Calculated properties

According to r²SCAN+D4, CuBr (P6₂22) has a conventional cell volume of 121.6 Å³, a number of atoms in the cell of 6 and a volume per atom of 20.26 Å³. According to PBE+D3(BJ), Cd₃S₂Se (P3̄m1) has a conventional cell volume of 125.2 Å³ and a number of formula units Z of 1. At the r2SCAN level, Fe₂Ni₃Si (R3̄m) shows a conventional cell volume (hexagonal axes, 18 atoms) of 206.6 Å³. According to PBEsol, W₆RhPt (P4/mmm) has a conventional cell volume (Z = 1) of 122.1 Å³. At the r²SCAN+rVV10 level, C₂₄H₁₆F₄N₂O₄ (P1̄) shows a conventional cell volume (Z = 1) of 475.0 Å³. At the r2SCAN level, Sc3Ni2 (P-1) shows a conventional cell volume (Z = 3) of 270.3 Å³. According to PET-OMAD-S (machine-learned potential), Ti₃Mo (Imma) has a conventional cell volume (Z = 4) of 253.3 Å³. At the vdW-DF2 level, Au₄C₂N₃F₃ (P6̄2m) shows a conventional cell volume of 203.4 Å³ and a number of formula units Z of 1.